Computed values

Q: What does DFT (r2SCAN) give for SrPt2Be2 in Fddd?
A: The DOS at the Fermi level is 0.093 per eV per atom.